Simulation summary

[LDA] cesium hexafluorotitanate (space group Fm-3m, cubic): volume of the unit cell = 653.6 Å³, number of formula units Z = 4
[vdW-DF2] CdZr2N (space group R3m, rhombohedral): unit cell volume (hexagonal axes) = 226.1 Å³, number of formula units Z = 3
[r2SCAN] Li2PoS3 (space group P21/c, monoclinic): unit cell volume (24 atoms) = 498.0 Å³
[PBE] RbFe2Te3 (space group Cmcm, orthorhombic): cell volume = 777.4 Å³, number of atoms in the cell = 24
[PET-OMat-S (machine-learned potential)] CSi5 (space group P-3m1, trigonal): conventional cell volume = 217.1 Å³, number of atoms in the cell = 12
[LDA] MoSTe (space group R3m, rhombohedral): volume of the unit cell (hexagonal axes) = 183.8 Å³, number of atoms in the cell = 9
[PBE+D3(BJ)] diphosphorus trisulfide (space group C2/m, monoclinic): cell volume V = 373.2 Å³, number of atoms in the cell = 20
[PET-OMAD-S (machine-learned potential)] titanium (space group Fm-3m, cubic): volume of the conventional unit cell (4 atoms) = 66.67 Å³
[r2SCAN+D3(BJ)] hafnium trisulfide (space group P21/m, monoclinic): unit cell volume = 161.9 Å³, number of atoms in the cell = 8, volume per atom = 20.23 Å³
[r2SCAN] cotunnite-type PbBr2 (space group Pnma): volume of the conventional unit cell = 378.8 Å³, number of formula units Z = 4, volume per atom = 31.56 Å³
[MACE-MPA-0 (machine-learned potential)] ThNiAl (space group P-62m, hexagonal): volume of the conventional unit cell (Z = 3) = 175.0 Å³
[PET-MAD-S 1.6 (machine-learned potential)] Pb3SnS4 (space group Cmmm): conventional cell volume = 420.6 Å³, number of atoms in the cell = 16
[r2SCAN+rVV10] niobium triselenide (space group Immm, orthorhombic): conventional cell volume = 360.2 Å³, number of atoms in the cell = 16
[PBEsol] Li2Pd (space group I4/mmm, tetragonal): unit cell volume = 82.26 Å³, number of formula units Z = 2
[r2SCAN] CaMgGe (space group Pnma, orthorhombic): volume of the conventional unit cell = 277.3 Å³, number of atoms in the cell = 12
[r2SCAN+rVV10] RuPoBr6 (space group P1, triclinic): conventional cell volume (Z = 2) = 518.2 Å³